Compound, Symmetry, Method, Result
divanadium pentoxide, #15, r²SCAN, volume of the unit cell 1630 Å³; number of atoms in the cell 112
RbK2CuSe2, #139, r²SCAN, volume of the unit cell (12 atoms) 457.0 Å³
CsGaTe2, #15, r²SCAN, volume of the unit cell 672.6 Å³; number of atoms in the cell 16
Ca2AgGa, #225, SevenNet-0 (machine-learned potential), volume of the unit cell 406.5 Å³; number of formula units Z 4
Be4Ni3Al5O16, #12, HSE, volume of the unit cell 457.5 Å³; number of formula units Z 2
KMgSb, P4/nmm, AM05, volume of the unit cell 191.1 Å³; number of formula units Z 2
CuZn2GaSe4, #82, r²SCAN, volume of the unit cell 356.5 Å³; number of atoms in the cell 16
Li2MgCl4, #74, r2SCAN+rVV10, volume of the unit cell (28 atoms) 553.6 Å³; volume per atom 19.77 Å³
chalcostibite copper antimony disulphide, -, MACE-MPA-0 (machine-learned potential), volume of the unit cell 341.8 Å³; number of atoms in the cell 16
tetragonal CsPb2Br5, -, BEEF-vdW, volume of the unit cell 1215 Å³; number of atoms in the cell 32; volume per atom 37.98 Å³
NaYSeS, #8, GGA-PBEsol, volume of the unit cell (24 atoms) 564.1 Å³
RbAgNpCl6, P-31c, r2SCAN+rVV10, volume of the unit cell (Z = 2) 586.4 Å³
In4BP5, #119, r²SCAN, volume of the unit cell (20 atoms) 451.6 Å³
Sr4PtAu, #123, r²SCAN, volume of the unit cell (6 atoms) 210.2 Å³
Hf2Nb3S2, I4/mmm, r²SCAN, volume of the unit cell (14 atoms) 255.4 Å³
BiSbTe3, #12, CHGNet 0.3.0+D3(BJ) (machine-learned potential), volume of the unit cell (20 atoms) 653.0 Å³